Within PBE+D3(BJ), Bi4AsTeSe3Br [Cm] is found to have a cell volume (Z = 2) of 590.7 Å³.
Within GGA-PBEsol, SnZnY [Ima2] is found to have a cell volume (Z = 4) of 266.3 Å³.
Within r²SCAN, Pa₂MgCeO₈ [I4̄m2] is found to have a volume of the conventional unit cell of 301.9 Å³ and a number of formula units Z of 2.
Within SevenNet-0 (machine-learned potential), pyrophanite (MnTiO3) [R-3] is found to have a volume of the conventional unit cell (hexagonal axes, Z = 6) of 337.4 Å³.
NbMo2Pt [P42/mmc] was studied in GGA-PBEsol, where its volume of the conventional unit cell (8 atoms) equals 126.0 Å³.
CuRh₂Sc [P4/mmm] was studied in DFT-LDA, where its unit-cell volume equals 54.93 Å³ and its number of atoms in the cell equals 4.
TcCu₂CsI₈ [C2/m] was studied in r2SCAN+U+rVV10, where its unit cell volume equals 875.3 Å³ and its number of atoms in the cell equals 24.
La₂NBr₂ [P3̄m1] was studied in rev-vdW-DF2, where its volume of the unit cell (5 atoms) equals 131.2 Å³ and its volume per atom equals 26.23 Å³.